Calculated properties

orthorhombic KNaLiP7 in P212121, #19 by DFT-r2SCAN → decomposition energy (negative if stable) 16 meV atom⁻¹
CuNiCoSnS4 in I-4 by r²SCAN+rVV10 → decomposition energy (negative if stable) 77 meV atom⁻¹